First-principles data

MoSe₄Sn (No. 10) / rev-vdW-DF2 / cell volume V (6 atoms): 141.0 Å³
TaMnIr2 (P4/mmm) / r²SCAN / conventional cell volume: 59.24 Å³ / number of atoms in the cell: 4 / volume per atom: 14.81 Å³
Al₂S₂Se (No. 156) / r2SCAN+rVV10 / cell volume (Z = 1): 103.5 Å³
CoNi₃Si₄ (No. 6) / PBEsol / unit cell volume (Z = 1): 94.28 Å³
AgGeZr (No. 139) / r²SCAN / unit cell volume: 221.6 Å³ / number of atoms in the cell: 12
Zr2PdSi2 (C2/m) / HSE06 / unit-cell volume: 168.7 Å³ / number of atoms in the cell: 10
MgAl2Te4 (P4/nbm) / optPBE-vdW / volume of the unit cell (14 atoms): 431.8 Å³
Cs₂GeSe₄Zn (No. 121) / HSE06+D3 / conventional cell volume: 467.5 Å³ / number of formula units Z: 2